Simulation summary

GGA-PBEsol run on titanium molybdenum germanide (TiMo5Ge2) (P-4m2, tetragonal) (remark: without LO-TO splitting) finished: highest-frequency Γ mode without LO–TO splitting = 347 1/cm
r²SCAN run on Ca4Gd4Ti4Ta3NbO28 (P2/m, monoclinic) finished: net magnetization = 0.00 μB per atom
HSE03 run on NiCuAl4 intermetallic (P-3m1, trigonal), (10-10) surface, 9.8 Å film finished: workfunction = 4.14 eV
HSE run on Nb2NiSe2S4 (C2/m, monoclinic) finished: calculated electronic band gap = 0.00 eV
r²SCAN run on NbAl intermetallic (Cmmm, orthorhombic) finished: main component Vzz of the EFG tensor at Nb = 6.20 ×10²¹ V/m², Nb quadrupolar asymmetry parameter ηQ = 0.01, magnitude of the Nb quadrupole coupling constant = 47.9 MHz, highest pure quadrupole resonance frequency of niobium = 7.99 MHz, main component Vzz of the EFG tensor at Al = -2.87 ×10²¹ V/m², Al quadrupolar asymmetry parameter ηQ = 0.03
r²SCAN run on La3P2O (Pnma) finished: V/N = 25.0 Å^3/atom
r2SCAN with hybrid band edges run on amorphous ZrO2 on GaN (remark: a learned potential made the glass; this method failed a lab check: barrier for electrons) finished: CBO (ZrO2 relative to GaN) = 1.15 eV [experiment: the interface of GaN with ZrO2: conduction band offset = 1.2 eV (ZrO2's edge is the higher, film, ZrO2 by atomic layer deposition, XPS)]
r2SCAN+rVV10 run on P41212 TeO2(100) on top of P42/mnm CoF2(100) finished: ideal work of separation (W_sep) = 0.487 J/m^2, shortest nearest-neighbor distance across the interface = 2.01 Å, interfacial dipole = -1.61 eV
r²SCAN run on Au5Zn5Al2 intermetallic (R-3m, rhombohedral) finished: N_5d(EF) of Au in states/(eV·Au atom) = 0.055, N_3d(EF) of Zn in states/(eV·Zn atom) = 0.005, N_3p(EF) of Al in states/(eV·Al atom) = 0.33
HSE run on HgPdP2O7 (C2/c, monoclinic) finished: calculated minimum direct band gap = 3.50 eV, calculated band gap with SOC = 3.39 eV
r2SCAN+U run on nickel platinum oxide (Ni3PtO6) (P21/c, monoclinic) finished: density of electronic states at εF = 0.31 per eV per atom
HSE run on bismuth oxide (Bi13O20) (I23, cubic) (remark: the magnetic order is undecided) finished: largest site-resolved magnetic moment = 0.20 μB, μ0M = 0.02 T
r²SCAN run on lanthanum iridium tin phosphide (LaIr2SnP) (P4/nmm, tetragonal) finished: plasma frequency = 3.56 eV, Fermi velocity vF (rms) = 5.35 ×10⁵ m/s, product of resistivity and mean free path = 21.9 ×10⁻¹⁶ Ω m², minimum plasma frequency = 2.41 eV, ωp,max = 4.01 eV, resistivity–mean free path product along the best axis = 17.5 ×10⁻¹⁶ Ω m²
r2SCAN+rVV10 run on C16H10Br12 (P-1, triclinic) finished: electron effective mass = 3.80 m0
r²SCAN run on Y2CuGa5 intermetallic (I4mm, tetragonal) finished: density of electronic states at εF = 0.23 per eV per atom
r2SCAN+rVV10 run on In7SnBi5 intermetallic (Cm, monoclinic) finished: In–In nearest-neighbor distance = 2.91 Å, distance between the nearest indium and tin atoms = 3.05 Å, distance between the nearest tin and bismuth atoms = 3.06 Å, distance between the nearest indium and bismuth atoms = 3.08 Å
r²SCAN run on MgAg15 intermetallic (P4/mmm, tetragonal), no spin finished: V/N = 17.3 Å^3/atom
HSE run on BaB2Se4 (I4/m) finished: calculated electronic band gap = 3.16 eV
r²SCAN run on FeBON (P4/nmm, tetragonal) finished: density of electronic states at εF = 0.091 per eV per atom
LDA run on HfZrCB (P4/mmm) finished: V/N = 12.9 Å^3/atom
strained cells' levels (r2SCAN, without spin-orbit coupling) run on magnesium niobium oxide (MgNb4O10) (P1, triclinic) finished: hole deformation potential = 0.8 eV
r2SCAN+U run on cobalt rhodium oxide (CoRh2O4) (Fd-3m, cubic), at 300 K finished: median mean free path Λ of thermal energy carriers = 200 nm, median group velocity of heat-carrying phonons = 3.2 km s⁻¹, median τph (heat carriers) = 47 ps
HSE run on CaGe2(BO3)2 (R-3, rhombohedral) finished: static relative permittivity = 7.0
GGA-PBEsol run on manganese palladium indium phosphide (Mn2Pd4InP) (R-3m, rhombohedral) finished: elastic stiffness coefficient c13 = 104.0 GPa, elastic stiffness coefficient c33 = 250.1 GPa, elastic stiffness coefficient c44 = 26.36 GPa, highest spin moment of any atom = 3.816 μB, Poisson's ratio (Hill) = 0.390, longitudinal sound velocity vl (polycrystalline) = 4.590 km s⁻¹
r²SCAN run on Eu3Rh2B2N3 (I4/mmm, tetragonal) finished: real part of the dielectric function at 633 nm = -0.48, imaginary permittivity ε″ at 633 nm = 12
HSE run on RuNi3Al4 intermetallic (P4/mmm, tetragonal), (1 1 0) surface, 10.4 Å film finished: electronic density of states near the Fermi level (within about 0.2 eV) = 0.256 states/eV per atom
r²SCAN run on BePO2N (Cc, monoclinic), (1 1 1) surface (remark: may be polar) finished: surface energy = 1.82 J/m^2
r2SCAN+rVV10 run on strontium indium phosphide (Sr5In2P6) (Pbam, orthorhombic), (1 0 0) surface, Sr-terminated, with P and P beneath, from the bulk band edges finished: surface electron affinity χ = 3.13 eV
r2SCAN with HSE06 band edges run on A-La2O3, N in an interstitial position (N_i), in the growth that favours it most (remark: further charges may be stable) finished: formation energy with the Fermi level at midgap = 4.35 eV
r²SCAN run on Hf2SSe3 (P-3m1, trigonal) finished: electron effective mass = 0.47 m0
HSE run on amorphous silicon-oxygen (33.3 at.% Si and 66.7 at.% O), Cr-for-Si substitution (CrSi), mean over sites (remark: this method missed its lab check; a learned potential made the glass; HSE06 spreads holes too much in silica; only 2 of 6 sites gave a value) finished: ε_vert(+1→+2) − E_VBM = -1.30 eV, unrelaxed charge transition level, energy below E_CBM, +1 → +2 in the +1 geometry = 8.82 eV
HSE run on amorphous Si0.81Sc0.11Y0.08Ox (remark: a learned potential made the glass) finished: calculated band gap including tail states = 6.005 eV